Q: What does r2SCAN, from the optical spectrum give for Sc3Fe7B2 (R-3m)?
A: The free-carrier plasma energy is 2.80 eV.

Q: What does r2SCAN meta-GGA give for YScMg2 (Fm-3m, No. 225)?
A: The mean Bader effective charge QB of Y is 0.97 e, the mean Bader effective charge QB of Sc is 0.91 e and the mean Bader effective charge QB of Mg is -0.94 e.